Computed values

compound, space group, case, method, result
ScF3, Pm-3m, Zn on Sc's site, r2SCAN with HSE06 band edges, acceptor level (0/−) above E_v 3.16 eV; acceptor level (0/−) below E_c 5.63 eV
alpha-quartz SiO2, P3221, interstitial F next to interstitial H, DFT-HSE06, donor level (+/0) above E_v 0.11 eV; donor level (+/0) below E_c 7.67 eV; transition level (0/2−) above E_v 6.53 eV; transition level (0/2−) below E_c 1.25 eV